Task: estimate the DFT (r2SCAN) result for Ir2ZrGa in I4/mmm.
Answer: ħω_p 5.46 eV, r.m.s. Fermi speed 8.81 ×10⁵ m/s, interconnect figure of merit ρλ 14.8 ×10⁻¹⁶ Ω m², minimum plasma frequency 2.43 eV, largest principal value of ωp 8.82 eV and ρλ product along the best axis 5.84 ×10⁻¹⁶ Ω m²

Q: What does DFT (r2SCAN) give for YSc2Ag2 in Cmcm?
A: The ħω_p is 3.38 eV, the r.m.s. Fermi speed is 3.12 ×10⁵ m/s, the interconnect figure of merit ρλ is 14.8 ×10⁻¹⁶ Ω m², the minimum plasma frequency is 2.60 eV, the largest principal value of ωp is 3.86 eV and the ρλ product along the best axis is 12.5 ×10⁻¹⁶ Ω m².

Q: What does DFT (PBEsol) give for BiSbIn2O6 in Pmn21?
A: The polycrystalline shear modulus in the Voigt-Reuss-Hill approximation is 54.42 GPa, the Young's modulus (Voigt–Reuss–Hill average) is 143.4 GPa, the maximum phonon frequency at Γ (simulation cell) is 553.5 cm^-1, the energy relative to the composition-weighted average of BiInO3 and SbInO3 in their Pnma forms is 6.267 meV atom⁻¹, the ν (Hill average) is 0.318 and the longitudinal sound velocity vl (polycrystalline) is 5.021 km/s.

Task: estimate the hybrid DFT (HSE06) result for MoAu2 in Immm.
Answer: N(E) within ~0.2 eV of EF 0.878 states/eV per atom and mean Fermi velocity ⟨vF⟩ 3.316 10⁵ m/s

Task: estimate the DFT (r2SCAN) result for Zr4GeC2Bi in P-6m2.
Answer: total DOS at the Fermi energy calculated with SOC 0.45 per eV per atom

Q: What does v2-sregTM give for a neutral Zr vacancy in Zr4AlAs in P4/mcc (24-atom cell)?
A: The N(E) within ~0.4 eV of EF is 0.854 states/eV per atom.

Q: What does r²SCAN with spin–orbit coupling give for hexagonal Laves phase HfAl2 (remark: The undoped crystal's own electrons and holes change the coefficient by 10 μV/K or more up to 10²¹ per cm³ at 300 K, up to 10²¹ at 600 K and up to 10²¹ at 900 K, and the second set's often at heavier doping and lower temperature too. Those values, of which some even have their sign reversed, hang on the overlap, and on giving electrons and holes the same relaxation time. HSE06 gives these bands no gap)?
A: The undoped electrical conductivity over relaxation time at 300 K is 74 ×10¹⁸ per Ω m s, the undoped electrical conductivity over relaxation time at 600 K is 93 ×10¹⁸ per Ω m s and the undoped electrical conductivity over relaxation time at 900 K is 110 ×10¹⁸ per Ω m s.

Q: What does rev-vdW-DF2 give for SrLi2GeS2Se2 in C2 (+2% biaxial strain in the (001) plane)?
A: The average volume per atom is 23.3 Å³/atom.

Q: What does r²SCAN+rVV10 give for Si–Zr–O–N glass (30.4 at.% Si, 8.6 at.% Zr, 27.5 at.% O and 33.6 at.% N) (remark: a learned potential made the glass)?
A: The Born effective charge averaged over N atoms is -2.46 e, the Born effective charge averaged over O atoms is -2.07 e, the Born effective charge averaged over Si atoms is 3.33 e and the Born effective charge averaged over Zr atoms is 4.54 e.

Task: estimate the hybrid DFT (HSE06) result for MnAu4 in I4/m (at the lattice parameters of TiAu4).
Answer: lowest ω_opt(Γ) (< 0 if imaginary) 66.77 cm^-1

Task: estimate the DFT (r2SCAN) result for MgBi2O in Pmna.
Answer: E_form -1.27 eV atom⁻¹

Task: estimate the DFT (r2SCAN) result for Sr2PuO4 in Pbam.
Answer: ΔE_hull 0.0 meV atom⁻¹, cohesive energy (E_coh) 5.87 eV atom⁻¹, ρ_calc 7.10 g/cc and E_form (SOC) -3.296 eV atom⁻¹

Q: What does DFT (r2SCAN) give for Li3Au3H4F2 in Cm?
A: The maximum phonon frequency at Γ (simulation cell) is 2209 cm^-1.

Q: What does DFT (r2SCAN) give for SrLaPt2In4 in Amm2?
A: The 5s-projected electron count per In site in the occupied bands is 1.2, the occupied In 5s band center relative to the Fermi level is -5.79 eV, the 5p-projected electron count per In site in the occupied bands is 2.2 and the occupied In 5p band center relative to the Fermi level is -2.81 eV.

Q: What does DFT-LDA give for CaTl2I4 in C2/m (remark: doubtful: it includes the strain energy of another functional's geometry)?
A: The E_form is -1.28 eV atom⁻¹.

Task: estimate the DFT (r2SCAN) result for V6W5Mo in Immm.
Answer: average net Bader charge per V atom 0.72 e, average net Bader charge per W atom -0.77 e and average net Bader charge per Mo atom -0.47 e

Q: What does DFT (r2SCAN) give for YMg3Rh4 in P4/mmm?
A: The free-carrier plasma energy without interband screening is 5.66 eV, the lowest plasmon excitation energy is 13.11 eV, the plasmonic quality factor −ε1/ε2 at 633 nm is 0.22, the absorptance averaged over the solar spectrum in the opaque limit is 37 %, the VLT (10 nm film) is 29 % and the hyperbolic bandwidth is 0.00 eV.

Task: estimate the r²SCAN+rVV10 result for CuHgSI in Pna21.
Answer: 3d-projected electron count per Cu site in the occupied bands 9.8, occupied Cu 3d band centre relative to the VBM -1.68 eV, 5d-projected electron count per Hg site in the occupied bands 9.9, occupied Hg 5d band centre relative to the VBM -7.40 eV, 3p-projected electron count per S site in the occupied bands 4.9 and occupied S 3p band centre relative to the VBM -4.28 eV

Q: What does r²SCAN with HSE06 band edges give for Ge on P's site in 2-MnP4 in P-1 (site 2i at 0.4 0.3 0.96, in the growth that favours it most)?
A: The energy of formation for net charge 0 with the electron chemical potential at the VBM is 1.42 eV and the energy of formation for net charge -1 with the electron chemical potential at the VBM is 1.45 eV.

Q: What does DFT (r2SCAN) give for Ba2AuScO6 in Fm-3m (at 300 K)?
A: The cutoff frequency for 50% of the phonon heat transport is 73 cm^-1 and the cutoff frequency for 90% of the phonon heat transport is 170 cm^-1.

Q: What does hybrid DFT (HSE06) give for Sc6SeO12 in R-3?
A: The κph at 300 K along the most thermally conductive direction, from the BTE at the HSE06 level is 6.85 W/m·K.

Q: What does r²SCAN+rVV10 give for Ba2InSbSe5 in Cmc21?
A: The E_form is -1.40 eV atom⁻¹.

Task: estimate the G₀W₀@r²SCAN, plus r²SCAN's shift by spin-orbit coupling result for SrHI3O9 in P21/c (r2SCAN-optimized structure).
Answer: calculated band gap 5.30 eV

Task: estimate the DFT (r2SCAN) result for Tl2YOsO7 in Cmmm.
Answer: ρ_calc 9.19 g/cc, decomposition energy ΔEd (compound minus competing phases) 21 meV atom⁻¹ and cohesive energy (E_coh) 4.93 eV atom⁻¹

Q: What does r²SCAN+rVV10 give for La5RuTe4 in I4/m?
A: The 5d-projected electron count per La site in the occupied bands is 2.1, the occupied La 5d band center relative to the Fermi level is -2.74 eV, the 4f-projected electron count per La site in the occupied bands is 0.2, the occupied La 4f band center relative to the Fermi level is -2.20 eV, the 4d-projected electron count per Ru site in the occupied bands is 7.3 and the occupied Ru 4d band center relative to the Fermi level is -2.21 eV.

Q: What does r²SCAN with HSE06 band edges give for a S-for-O substitution (S_O) in carlfriesite (CaTe3O8) (8f site at (0.1, 0.24, 0.12), most favorable growth conditions for the defect) (remark: further charges may be stable)?
A: The formation energy with the Fermi level at midgap is 4.93 eV.

Task: estimate the DFT (r2SCAN) result for the Mo2SbS2 (001) surface in P21/m (Mo termination above S).
Answer: workfunction 3.60 eV

Task: estimate the r²SCAN+rVV10 result for LaHI2 in R3m.
Answer: monolayer electron affinity χ 3.25 eV, single-layer thickness (outermost atoms, center to center) 4.36 Å, strain ε of the layer when freed from the bulk 0.0 %, interlayer distance in the bulk crystal 7.79 Å and minimum interlayer atom–atom distance 4.20 Å

Task: estimate the r²SCAN+rVV10 result for TbPo in Fm-3m (remark: metallic, and in good metals electrons carry most of the heat).
Answer: Pugh's ductility index (B/G) 3.71, longitudinal elastic wave velocity (vl) 2.94 km/s, transverse acoustic velocity 1.31 km/s, average sound speed v_avg 1.48 km/s, characteristic Debye temperature Θ 140 K and glass limit of κ_lat 0.31 W/m·K

Q: What does DFT (r2SCAN) give for Ba5SrO6 in C2/m?
A: The bandgap at 300 K computed with the r²SCAN functional is 2.23 eV.

Q: What does hybrid DFT (HSE06) give for C on O's site next to interstitial Li in alpha-quartz SiO2 in P3221 (remark: C_O–Li_i(+1) is lower with its parts further apart)?
A: The M_tot (q = +1) is 2 μ_B.

Q: What does r²SCAN+rVV10 with HSE06 band edges give for the TaRuSb(110)/As2Se3(010) heterojunction?
A: The valence band step from As2Se3 to TaRuSb is 0.70 eV and the conduction band step from As2Se3 to TaRuSb is -0.01 eV.